DFT results

Calculations on orthorhombic CsScUSe$_5$ in Cmcm with r2SCAN+rVV10 shifted to the HSE06 gap yield a calculated absorption edge offset above E$_g$ of 0.15 eV, a photon energy at which the direct absorption coefficient reaches 10 μm⁻¹ of 3.01 eV, a direct-transition absorption coefficient α(589 nm) of 0.044 per μm and an ideal solar cell efficiency for a 0.5 μm thick absorber with direct absorption only of 14.3 %.
Calculations on Ni3Zn2Ge in P-3m1 with r2SCAN meta-GGA yield an elastic tensor component C$_{11}$ of 283 GPa, an elastic tensor component C$_{12}$ of 140 GPa, an elastic tensor component C$_{13}$ of 101 GPa, an elastic tensor component C$_{33}$ of 310 GPa, an elastic tensor component C$_{44}$ of 39.5 GPa and an elastic tensor component C$_{14}$ of 43.1 GPa.
With r2SCAN meta-GGA, we obtain for rhombohedral Ti$_4$RhIr$_2$ in R-3m a bare intraband plasma frequency ħω_p of 3.81 eV, a lowest plasmon energy of 12.59 eV, a solar absorptance at zero transmittance of 46 %, a visible light transmittance of a 10 nm film of 24 %, a width of the hyperbolic region of 0.00 eV and a mean imaginary dielectric constant ε₂ due to interband transitions at wavelengths of 800 to 2500 nm of 28.
With r2SCAN+rVV10, we obtain for rhombohedral Pt$_2$SbTe in R3m a bare intraband plasma frequency ħω_p of 6.58 eV, a minimum principal-axis bare plasma energy ħω_p,min of 4.98 eV, a lowest plasmon energy of 14.83 eV, a quasi-static Q$_{LSPR}$ (−ε$_1$/ε$_2$) at 633 nm of 0.71, a solar absorptance at zero transmittance of 30 % and a visible light transmittance of a 10 nm film of 26 %.
With r2SCAN meta-GGA, we obtain for Ba3Y2OsO9 in P-3m1 (remark: has imaginary modes) a lowest phonon frequency ω$_{min}$ (imaginary shown as negative) of -107 cm^-1.
Calculations on C6H6ClN3O2 in Pc with r2SCAN+rVV10 yield a V$_{zz}$(Cl) of 34.4 ×10²¹ V/m², a quadrupole asymmetry parameter for chlorine of 0.23, a magnitude of the Cl quadrupole coupling constant of 68.0 MHz and a highest Cl NQR frequency of 34.3 MHz.
Calculations on triclinic Cu$_2$Fe$_3$Ti(PO$_4$)$_6$ in P1 with r2SCAN+U yield a theoretical density of 3.52 g/cc.
As measured, MnO (Fm-3m) has an ordered moment of 4.79 μB (for Mn). Calculations on monoclinic MnO in P2$_1$/c with r2SCAN+U yield a maximum atomic magnetic moment μ$_{max}$ of 3.99 μB, a net magnetization of 0.00 T and a magnetic energy difference ΔE = E$_{other}$ − E$_{FM}$ (lowest-energy other order) of -125.6 meV per magnetic atom.